Computed values

We ran GGA-PBEsol on rhombohedral Al1 In1 O6 Sc1 Y1 in R3 and found that its cell volume V (hexagonal axes, 30 atoms) is 341.5 Å³.
We ran SOGGA on cubic ordered Mg0.75Cd0.25 in Fm-3m and found that its unit cell volume (16 atoms) is 338.7 Å³.
When trigonal Bi1 Sb2 in P-3m1 is calculated with r²SCAN+rVV10, the cell volume is 388.4 Å³ and the number of atoms in the cell is 12.
We ran GGA-PBEsol on trigonal C2 Hf1 Sb2 Sc3 in P3m1 and found that its unit cell volume (Z = 1) is 138.4 Å³ and its volume per atom is 17.30 Å³.
We ran r²SCAN on tetragonal ordered Rb0.25Li0.75Br in I-42m and found that its unit cell volume is 452.8 Å³, its number of atoms in the cell is 16 and its volume per atom is 28.30 Å³.
We ran r²SCAN on tetragonal In1 N3 Sc1 Y1 in I4mm and found that its unit cell volume is 155.7 Å³ and its number of atoms in the cell is 12.
When Al3GaN2As2 in Fmm2 is calculated with GGA-PBE, the volume of the unit cell (32 atoms) is 521.8 Å³ and the volume per atom is 16.31 Å³.
We ran PBE+D3(BJ) on trigonal Se5 Ta2 Te3 W2 in P3m1 and found that its unit-cell volume is 264.4 Å³ and its number of formula units Z is 1.
We ran r²SCAN on Ca2(PO4)Br in Pbcm and found that its unit-cell volume is 474.2 Å³, its number of formula units Z is 4 and its volume per atom is 14.82 Å³.
We ran r²SCAN on tetragonal Ga4 Pb1 Sr2 Zn3 in P-4m2 and found that its conventional cell volume (10 atoms) is 218.6 Å³.
When rhombohedral S1 Sb1 Sc1 Te2 in R3m is calculated with PBE+D3(BJ), the volume of the conventional unit cell (hexagonal axes, Z = 3) is 408.9 Å³ and the volume per atom is 27.26 Å³.
We ran GGA-PBE on hexagonal Al1 Co3 Si1 Y1 in P63/mmc and found that its unit-cell volume is 169.7 Å³ and its number of atoms in the cell is 12.
When orthorhombic Ag5 Br2 Sb1 Se4 in Amm2 is calculated with r²SCAN+rVV10, the unit-cell volume is 609.4 Å³ and the number of formula units Z is 2.
When monoclinic Al2 Au2 S1 Se3 in C2 is calculated with SevenNet-l3i5+D3(BJ) (machine-learned potential), the cell volume V is 359.7 Å³ and the number of formula units Z is 2.
We ran r²SCAN on triclinic Cl4 Sr1 in P-1 and found that its unit cell volume (Z = 2) is 295.5 Å³.
When rhombohedral ordered Sc0.5In0.5N in R-3m is calculated with GGA-PBEsol, the volume of the unit cell (hexagonal axes) is 284.6 Å³, the number of atoms in the cell is 24 and the volume per atom is 11.86 Å³.
We ran r²SCAN+rVV10 on monoclinic Ba9 Bi2 Te6 in P21/c and found that its cell volume (68 atoms) is 3055 Å³.
We ran r²SCAN+rVV10 on GdV3O9 in C2/c and found that its volume of the unit cell (52 atoms) is 946.4 Å³.
We ran GGA-PBE on beta-cristobalite AlPO4 in F-43m and found that its volume of the unit cell (Z = 4) is 431.0 Å³.
We ran vdW-DF-cx on MoHf2S6 in R-3 (remark: doubtful) and found that its volume of the unit cell (hexagonal axes, 27 atoms) is 538.4 Å³ and its volume per atom is 19.94 Å³.
When monoclinic Ba3 Bi3 Sn2 in C2/m is calculated with r²SCAN+rVV10, the volume of the unit cell (16 atoms) is 599.5 Å³.
We ran rMS-RPBEl on wurtzite ZnSe in P63mc and found that its unit cell volume is 93.83 Å³ and its number of atoms in the cell is 4.
When SrLa2Cu2O7 in I4mm is calculated with r²SCAN, the conventional cell volume (Z = 2) is 296.6 Å³.
We ran r²SCAN on orthorhombic Ge1 Se1 Sn1 Te1 in Pmmm and found that its conventional cell volume (8 atoms) is 217.4 Å³.
When cubic perovskite RbBeF3 is calculated with r²SCAN, the unit cell volume (Z = 1) is 55.15 Å³.
We ran MACE-MPA-0 (machine-learned potential) on monoclinic Au4 In4 Sb1 Sn3 in Pm and found that its unit cell volume (Z = 1) is 308.2 Å³ and its volume per atom is 25.68 Å³.
When orthorhombic Pb4 Sn1 Te5 in Immm is calculated with r²SCAN, the unit cell volume is 687.6 Å³ and the number of atoms in the cell is 20.
When orthorhombic Al3 Pt1 Ti1 W1 in Amm2 is calculated with HISS, the volume of the conventional unit cell (Z = 2) is 178.2 Å³.
When Mg3CdHf4Bi4 in Amm2 is calculated with GGA-PBEsol, the unit-cell volume is 569.6 Å³, the number of atoms in the cell is 24 and the volume per atom is 23.74 Å³.
When TiVGe in I4/mmm is calculated with GGA-PBEsol, the unit cell volume is 176.6 Å³ and the number of atoms in the cell is 12.
We ran r²SCAN on orthorhombic Mg2 O4 Si1 in Cmc21 and found that its volume of the unit cell is 242.8 Å³ and its number of atoms in the cell is 28.
When MgSc2ZrO in P4/mmm is calculated with HISS, the cell volume is 89.35 Å³, the number of formula units Z is 1 and the volume per atom is 17.87 Å³.